DFT results

We ran r2SCAN+rVV10 with HSE06 band edges on the O self-interstitial (O_i) in V2O3(SeO3)2 (P21/c, #14) (under the most favorable growth conditions for the defect) and found that its formation energy with the Fermi level at midgap is 1.88 eV.
We ran r2SCAN+rVV10 with HSE06 band edges on a Zr atom occupying a Hf lattice site (Zr_Hf) in hafnium sulfide HfS2 (R-3m, #166) (under the most favorable growth conditions for the defect) and found that its formation energy with the Fermi level at midgap is 0.11 eV.